First-principles data

[r2SCAN+rVV10 with HSE06 band edges] LiTlHPO₃ in C2, chlorine replacing oxygen (ClO), Wyckoff position 4c at (0.15, 0.56, 0.59), chemical potentials set by the host's decomposition phases: E_form at the VBM (q = +1) = -0.65 eV, E_form at the VBM (q = 0) = 2.81 eV, E_form at the VBM (q = -1) = 5.77 eV
[r2SCAN with HSE06 band edges] NASICON-type RbZr₂(PO₄)₃, nitrogen replacing oxygen (NO), 36f (0.05, 0.21, 0.2), growth conditions giving the lowest defect formation energy: E_form at the VBM (q = 0) = 2.43 eV, E_form at the VBM (q = -1) = 5.04 eV